DFT results

- amorphous Zr58N34Pd8: r²SCAN (remark: a learned potential made the glass; some cells are partly ordered) vibrational entropy at 300 K 3.19 k_B per atom, vibrational zero-point energy 48.4 meV atom⁻¹
- amorphous Ti91Si9 oxide: r2SCAN+rVV10 (remark: a learned potential made the glass) vibrational entropy at 300 K 1.98 k_B per atom, vibrational zero-point energy 77.7 meV atom⁻¹
- a-B₀.₄₅Zn₀.₂₂Al₀.₁₇Ca₀.₁₆O₁.₃₁: r2SCAN+rVV10 (remark: a learned potential made the glass) vibrational entropy at 300 K 1.95 k_B per atom, vibrational zero-point energy 98.8 meV atom⁻¹
- a-Si–N (54 at.% Si and 46 at.% N, 2.782 g/cm3): r2SCAN+rVV10 (remark: a learned potential made the glass) vibrational entropy at 300 K 1.44 k_B per atom, vibrational zero-point energy 97.9 meV atom⁻¹
- a-Ga₀.₆₃Zn₀.₃₂Sn₀.₀₅O₁.₃₆₅: r2SCAN+rVV10 (remark: a learned potential made the glass) vibrational entropy at 300 K 2.47 k_B per atom, vibrational zero-point energy 67.3 meV atom⁻¹
- amorphous Zn49Sn29Al12Ga10 oxide: r2SCAN+rVV10 (remark: a learned potential made the glass) vibrational entropy at 300 K 2.48 k_B per atom, vibrational zero-point energy 67.1 meV atom⁻¹
- a-Hf₀.₅₉La₀.₂₂Ti₀.₁₉O₁.₈₉: r2SCAN+rVV10 (remark: a learned potential made the glass) vibrational entropy at 300 K 2.51 k_B per atom, vibrational zero-point energy 65.7 meV atom⁻¹
- amorphous Fe57B35Zr8: r²SCAN (remark: a learned potential made the glass) vibrational entropy at 300 K 2.67 k_B per atom, vibrational zero-point energy 57.4 meV atom⁻¹